Simulation summary

Task: estimate the r2SCAN result for La2Fe3Sn5 (space group P-1, no. 2).
Answer: maximum local magnetic moment 2.81 μB, net magnetization 0.39 T and abs(P(EF)) 20 %

Q: What does r2SCAN give for Mn6Fe7 (space group I4/mmm, no. 139)?
A: The maximum local magnetic moment is 3.41 μB, the net magnetization is 0.13 T, the abs(P(EF)) is 8 % and the energy of the lowest non-ferromagnetic order relative to the ferromagnetic state is -52 meV per magnetic atom.

Task: estimate the r2SCAN result for ScTiAs (space group I4/mmm).
Answer: maximum local magnetic moment 0.61 μB, net magnetization 0.00 T, abs(P(EF)) 0.00 % and energy of the lowest non-ferromagnetic order relative to the ferromagnetic state -28 meV per magnetic atom

Q: What does r2SCAN give for Tb5Zn2Sb (space group I4/mcm, no. 140) (remark: 4f moments left out; the magnetic order is undecided)?
A: The maximum local magnetic moment is 0.06 μB, the net magnetization is 0.02 T and the abs(P(EF)) is 26 %.

Q: What does r2SCAN+rVV10 give for Cs2Yb6Au2SnSb3 (space group P4mm, no. 99) (remark: the magnetic order is undecided)?
A: The maximum local magnetic moment is 0.14 μB, the net magnetization is 0.01 T and the abs(P(EF)) is 56 %.

Task: estimate the r2SCAN result for MnNi6As (space group Fm-3m, no. 225).
Answer: maximum local magnetic moment 3.56 μB, net magnetization 0.89 T, abs(P(EF)) 25 % and energy of the lowest non-ferromagnetic order relative to the ferromagnetic state 33 meV per magnetic atom

Task: estimate the r2SCAN+U result for Ni(ClO3)2 (space group P21) (remark: the magnetic order is undecided).
Answer: maximum local magnetic moment 1.73 μB, net magnetization 0.19 T and energy of the lowest non-ferromagnetic order relative to the ferromagnetic state 0.0 meV per magnetic atom

Q: What does r2SCAN give for Th3Ga2 (space group P4/mbm, no. 127) (remark: the magnetic order is undecided)?
A: The maximum local magnetic moment is 0.23 μB, the net magnetization is 0.11 T, the abs(P(EF)) is 5 % and the energy of the lowest non-ferromagnetic order relative to the ferromagnetic state is 2 meV per magnetic atom.

Q: What does r2SCAN+rVV10 give for Sc4O (space group Cmce, no. 64) (remark: the magnetic order is undecided)?
A: The maximum local magnetic moment is 0.23 μB, the net magnetization is 0.30 T, the abs(P(EF)) is 50 % and the energy of the lowest non-ferromagnetic order relative to the ferromagnetic state is 3 meV per magnetic atom.

Task: estimate the r2SCAN+rVV10 result for Cu4AuPO4 (space group P-1, no. 2) (remark: the magnetic order is undecided).
Answer: maximum local magnetic moment 0.42 μB, net magnetization 0.00 T, abs(P(EF)) 0.00 % and energy of the lowest non-ferromagnetic order relative to the ferromagnetic state -2 meV per magnetic atom

Task: estimate the r2SCAN+U result for NiZr2O5 (space group Cmcm).
Answer: maximum local magnetic moment 1.70 μB, net magnetization 0.00 T and energy of the lowest non-ferromagnetic order relative to the ferromagnetic state -2 meV per magnetic atom

Q: What does r2SCAN give for HfTi2Sb (space group Cmcm, no. 63)?
A: The maximum local magnetic moment is 0.71 μB, the net magnetization is 0.00 T, the abs(P(EF)) is 0.00 % and the energy of the lowest non-ferromagnetic order relative to the ferromagnetic state is -29 meV per magnetic atom.